Calculated properties

hexagonal strontium beryllium oxide (SrBe3O4) in P-62c
functional: diffusion Monte Carlo on cohesion (with LDA's fixed nodes)
DMC cohesive energy: 5.88 eV per atom

triclinic CaMg5Te2O12 in P1
functional: diffusion Monte Carlo on cohesion (with LDA's fixed nodes)
DMC cohesive energy: 4.62 eV per atom

Li3AlSiO5 in Pna21
functional: diffusion Monte Carlo on cohesion (with LDA's fixed nodes)
DMC cohesive energy: 5.60 eV per atom